Simulation summary

crystal  symmetry  functional  result
Pd9BiSb2  P4/mmm  r²SCAN  interband ε_2 at 0.5 eV 40; interband ε_2 at 0.75 eV 24; interband ε_2 at 1 eV 19; interband ε_2 at 1.25 eV 17; interband ε_2 at 1.5 eV 30; interband ε_2 at 2 eV 32
rhombohedral Hf  R-3m  r²SCAN  interband ε_2 at 0.5 eV 35; interband ε_2 at 0.75 eV 37; interband ε_2 at 1 eV 38; interband ε_2 at 1.25 eV 30; interband ε_2 at 1.5 eV 30; interband ε_2 at 2 eV 20
Ca3Ag4Al2  C2/m  r²SCAN  interband ε_2 at 3 eV 3.9; interband ε_2 at 5 eV 4.2
cubic ScAgAuAl  F-43m  r²SCAN  interband ε_2 at 3 eV 11; interband ε_2 at 5 eV 6.8
trigonal CaAlGe2  P-3m1  r²SCAN  interband ε_2 at 3 eV 25; interband ε_2 at 5 eV 11
orthorhombic HfTi2Mn  Immm  r²SCAN  interband ε_2 at 3 eV 20; interband ε_2 at 5 eV 11
orthorhombic Ba8IrPt2Au  Cmmm  r²SCAN  interband ε_2 at 0.5 eV 15; interband ε_2 at 0.75 eV 28; interband ε_2 at 1 eV 24; interband ε_2 at 1.25 eV 19; interband ε_2 at 1.5 eV 16; interband ε_2 at 2 eV 8.5
hexagonal Mg4Ir2InGe  P-6m2  r²SCAN  interband ε_2 at 0.5 eV 29; interband ε_2 at 0.75 eV 28; interband ε_2 at 1 eV 18; interband ε_2 at 1.25 eV 14; interband ε_2 at 1.5 eV 14; interband ε_2 at 2 eV 15
tetragonal Ca2Au5Si  I4mm  r²SCAN  interband ε_2 at 0.5 eV 72; interband ε_2 at 0.75 eV 55; interband ε_2 at 1 eV 42; interband ε_2 at 1.25 eV 39; interband ε_2 at 1.5 eV 25; interband ε_2 at 2 eV 15
orthorhombic Y4AuGe8  Pmm2  r²SCAN  interband ε_2 at 3 eV 14; interband ε_2 at 5 eV 9.7
orthorhombic Pt8GaAl2  Immm  r²SCAN  interband ε_2 at 3 eV 13; interband ε_2 at 5 eV 6.3
YRhPt2  P4/mmm  r²SCAN  interband ε_2 at 3 eV 15; interband ε_2 at 5 eV 12